DFT results

HSE06 run on Ga3In3Al2N8 (P3m1, No. 156) finished: unit-cell volume = 201.7 Å³, number of atoms in the cell = 16
PBEsol run on rock-salt KBr (Fm-3m) finished: unit cell volume = 281.8 Å³, number of formula units Z = 4
r²SCAN+rVV10 run on C14H12N6S2 (P-1, No. 2) finished: unit cell volume = 701.8 Å³, number of atoms in the cell = 68
r²SCAN+rVV10 run on BaNdAgS3 (Cmcm) finished: cell volume (24 atoms) = 603.8 Å³, volume per atom = 25.16 Å³